First-principles data

formula; symmetry; system; theory; result
TiSnO4; I-4m2; +4.5% biaxial strain in the (001) plane; DFT-PBEsol; computed band gap 2.12 eV
MnAl2Te4; Fd-3m; -; r2SCAN+rVV10 shifted to the HSE06 gap; "direct absorption at 589 nm 4.1 per μm; efficiency of an ideal solar cell 0.5 μm thick by direct absorption 12.0 %"